Calculated properties

BaSnS3 [P212121]; DFT-HSE06; magnetic moment: 0.00 μB/formula unit
GeMoAs23Te24Se23 [P1]; r2SCAN+rVV10; magnetic moment: 0.00 μB/formula unit
BiMn2O5 [Pbam]; DFT (LDA) (remark: in its own antiferromagnetic order); magnetic moment: 0.00 μB/formula unit
ZnCu2CrN [P4/mmm]; PBEsol+SOC (remark: another spin order may be lower); magnetic moment: 1.29 μB/formula unit
CuPt3Ni2Co4 [Cm]; DFT-r2SCAN (remark: another spin order may be lower); magnetic moment: 10.55 μB/formula unit
Al2Pt3Co [P4mm]; DFT (LDA) (remark: doubtful); magnetic moment: 0.40 μB/formula unit
Nb4LiS8 [R3m]; DFT-r2SCAN; magnetic moment: 0.00 μB/formula unit
VNaH4 [P4/nmm]; DFT-r2SCAN; magnetic moment: 0.00 μB/formula unit
CoNi2 [P-3m1]; DFT-r2SCAN; magnetic moment: 3.30 μB/formula unit
TlBa4InTa2O12 [I41/a]; DFT-r2SCAN; magnetic moment: 0.00 μB/formula unit
MnBr2 [Pnnm]; r2SCAN+U+rVV10; magnetic moment: 0.00 μB/formula unit
AuScSb2 [P-3m1]; r2SCAN+rVV10; magnetic moment: 0.00 μB/formula unit
UIn3Y3Te8 [R-3m]; r2SCAN+rVV10; magnetic moment: 0.00 μB/formula unit
NiFeO2 [P3m1]; DFT-r2SCAN (remark: another spin order may be lower); magnetic moment: 6.0 μB/formula unit
Sr3CrTaO7 [I4mm]; DFT-r2SCAN; magnetic moment: 0.00 μB/formula unit
CoMo3 [R-3m]; DFT-PBE (remark: not the ground state); magnetic moment: 0.00 μB/formula unit